| compound | symmetry | system | functional | remark | result |
|---|---|---|---|---|---|
| Re2SSeTe2 | P-1 | - | rVV10 | - | bulk modulus B 50 GPa |
| NbNi6V | Pmm2, no. 25 | - | r²SCAN | - | optical dielectric constant (real part, 633 nm) 7.8; imaginary part of the dielectric constant at a wavelength of 633 nm 40 |
| Ga3P2Rh | P3m1, no. 156 | - | r2SCAN+rVV10 | - | cell volume per atom 18.7 Å³ per atom |
| ClNa3O | Pm-3m, no. 221 | Se_Cl center | r2SCAN with HSE06 band edges | further charges may be stable | ZPL energy for electron capture by the 0 charge state 2.20 eV; E_rel (e⁻ capture at q = 0) 1.01 eV; average phonon energy for electron capture in charge state 0 29 meV; lower limit on the Huang–Rhys factor for electron capture by a center of charge 0 34.5; configuration-coordinate crossing-point barrier for electron capture by the 0 charge state 0.35 eV; luminescence peak if a centre of charge 0 captures an electron radiatively 1.19 eV |
| In3Rh | P4_2/mnm, no. 136 | - | r2SCAN + SOC | The undoped crystal's own electrons and holes change the coefficient by 10 μV/K or more up to 10²¹ per cm³ at 300 K, up to 10²¹ at 600 K and up to 10²¹ at 900 K, and the second set's often at heavier doping and lower temperature too. Those values, of which some even have their sign reversed, hang on the overlap, and on giving electrons and holes the same relaxation time. HSE06 gives these bands no gap | conductivity-to-relaxation-time ratio (undoped, a direction, 300 K) 110 ×10¹⁸ per Ω m s; conductivity-to-relaxation-time ratio (undoped, a direction, 600 K) 110 ×10¹⁸ per Ω m s; conductivity-to-relaxation-time ratio (undoped, a direction, 900 K) 110 ×10¹⁸ per Ω m s; intrinsic c-axis conductivity per unit relaxation time (σ_c/τ) at T = 300 K 160 ×10¹⁸ per Ω m s; intrinsic c-axis conductivity per unit relaxation time (σ_c/τ) at T = 600 K 160 ×10¹⁸ per Ω m s; intrinsic c-axis conductivity per unit relaxation time (σ_c/τ) at T = 900 K 160 ×10¹⁸ per Ω m s |
| CrIr5 | Cmmm, no. 65 | - | r²SCAN | - | product of resistivity and electron mean free path along the least favourable axis 7.69 ×10⁻¹⁶ Ω m²; current spin polarisation P 40 % |
| BeCd4SeTe4 | I-4m2, no. 119 | - | SOGGA | - | softest optical mode frequency at q = 0 (negative if unstable) 27.48 cm^-1 |
| Ca2Ir3Si | R-3m, no. 166 | - | r²SCAN | - | C11 280 GPa; C12 116 GPa; C13 100 GPa; C33 254 GPa; C44 47.0 GPa; C14 3.9 GPa |